wolframite-type ScNbO4 (P2/c), N on O's site, site 4g at 0.28 0.39 0.06 / DFT-HSE06 (remark: further charges may be stable) / emission width at 300 K (electron capture at charge 0) 0.75 eV
GaAl7N8 (No. 8), Ga monovacancy / r²SCAN with HSE06 band edges / emission width at 300 K (electron capture at charge -2) 0.55 eV
antiperovskite Mg3BiN, N on the Bi site / r²SCAN with HSE06 band edges / emission width at 300 K (electron capture at charge +2) 0.30 eV
ZrO2 (zirconium(IV) oxide) (No. 29), Mo substitutional on Zr / r²SCAN with HSE06 band edges / emission width at 300 K (electron capture at charge +1) 0.64 eV